Simulation summary

Within r2SCAN+U, Cu2Mg22MnO28 (0 0 1) [C2/m] (on: anion) is found to have a ΔE_H* (anion site) of -1.70 eV.